Q: What does r2SCAN+U give for Ba2VO(PO4)2 (C2/c)?
A: The magnitude of the V quadrupole coupling constant is 9.34 MHz, the position of the highest-frequency peak in the vanadium NQR spectrum is 1.98 MHz, the principal EFG component Vzz at the P site is -2.11 ×10²¹ V/m² and the (Vxx − Vyy)/Vzz at the P site is 0.90.